Simulation summary

When Y2AgC (space group R-3m) is calculated with HISS, the volume of the unit cell (hexagonal axes, 12 atoms) is 255.9 Å³.